formula; space group; system; functional; unrelaxed defect formation energy [eV]; total moment difference (final − initial) [μ_B]
Cd2ZnSe2S; Cmc21; neutral Se vacancy, Se-rich; r2SCAN+rVV10; 4.05; 0.0
Sr4CaMn2O6S2; #115; neutral vacancy on the O sublattice, 2g site at (0, 0.5, 0.57), under O-rich conditions; r²SCAN; 4.67; 0.0
B3 AlSb; -; neutral vacancy on the Sb sublattice, in the antimony-rich limit; r2SCAN+rVV10; 4.60; 1
Ba2LaSbO6; C2/m; neutral Sb vacancy, Sb-rich; r²SCAN; 14.23; 1